Calculated properties

Y3Pt in Pnma
functional: DFT (PBEsol)
unit cell volume: 426.0 Å³
number of atoms in the cell: 16

TiMoN2 in P63/mmc
functional: AM05
conventional cell volume (Z = 2): 77.02 Å³